Calculated properties

r²SCAN+U run on CuCrO2 [R-3m] finished: magnetic moment = 0.00 μB/formula unit
HSE06 run on Cr3Se4 [P-1] finished: total magnetic moment = 0.00 μB per formula unit
r2SCAN run on Co9Si4B2 [I-42m] finished: total spin moment = 6.37 μB/formula unit
PBE run on LiCeAlGe2 [P3m1] finished: magnetic moment per formula unit = 0.00 μB
r2SCAN run on Hf7Rh3 [P63mc] finished: net magnetic moment = 0.00 μB per formula unit
r²SCAN+U run on CeCd2MnO6 [P21/c] finished: magnetic moment per formula unit = 0.00 μB
r²SCAN+rVV10 run on Sr3Pd2B2ON2 [I4/mmm] finished: magnetic moment = 0.00 μB/formula unit
r²SCAN+SOC run on ErTl3 [Pm-3m] finished: net magnetic moment = 0.00 μB per formula unit
HISS run on Rb4NiO4 [C2/m] (remark: another spin order may be lower) finished: net magnetic moment = 2.00 μB per formula unit
r2SCAN run on Dy4Be3Al3As9 [P-3m1] (remark: 4f moments left out) finished: magnetic moment per formula unit = 0.00 μB
r²SCAN+U run on BaCoGe2O6 [Pmmm] finished: magnetic moment = 0.00 μB/formula unit
vdW-DF2 run on CsCl-type HoRh (remark: 4f moments left out) finished: net magnetic moment = 0.00 μB/formula unit
PBE run on Mn2CoPdGe2 [P-6m2] (remark: another spin order may be lower) finished: magnetic moment per formula unit = 6.37 μB
HSE06 run on FeAu5Ag2 [I4/mmm] (remark: another spin order may be lower) finished: net magnetic moment = 3.64 μB/formula unit
r2SCAN run on D03 Fe3Ga [Fm-3m] finished: total magnetic moment = 7.72 μB per formula unit
HSE06 run on ZrFe2In [P4/mmm] (remark: another spin order may be lower) finished: total magnetic moment = 3.63 μB per formula unit
vdW-DF2 run on K2EuSiSe5 [P21/c] (remark: in its own antiferromagnetic order) finished: magnetic moment = 0.00 μB/formula unit
r2SCAN run on SnMo6S8 [R-3] finished: magnetic moment per formula unit = 0.00 μB
HSE06 run on ZnIn2TiO6 [Ibca] finished: total spin moment per formula unit = 0.00 μB
r2SCAN run on Ni7Sn [P-6m2] finished: magnetic moment = 3.58 μB/formula unit
r²SCAN+U run on SrNiIrO6 [P-31c] finished: net moment per formula unit = 0.00 μB
r²SCAN+rVV10 run on Rb2PdAs2 [Cmcm] finished: total magnetic moment = 0.00 μB/formula unit
r2SCAN run on HfZr5C6 [C2/m] finished: net magnetisation = 0.00 μB per formula unit
PBEsol run on Cu3Au-type Pd3Pb finished: magnetic moment = 0.00 μB per formula unit
r²SCAN+rVV10 run on P2S3 [P2/c] finished: magnetic moment per formula unit = 0.00 μB
optB86b-vdW run on Ag2HgSe2 [C2/m] finished: net magnetic moment = 0.00 μB per formula unit
r²SCAN+rVV10 run on Ag3BiCl6 [R-3] finished: net moment m per formula unit = 0.00 Bohr magnetons
r2SCAN run on spinel MnCr2S4 [Fd-3m] finished: net moment per formula unit = 6.00 μB
r²SCAN+rVV10 run on MnIrGe [P-62m] finished: net magnetic moment = 4.03 μB/formula unit
r²SCAN0 run on Ca7Hg(O2)8 [P1] finished: magnetic moment = 0.00 μB/formula unit
HSE06 run on Ag2CdSiTe4 [I-42m] finished: total spin moment = 0.00 μB per formula unit
r2SCAN run on CaPtOF2 [Pmm2] finished: total spin moment = 0.1 μB per formula unit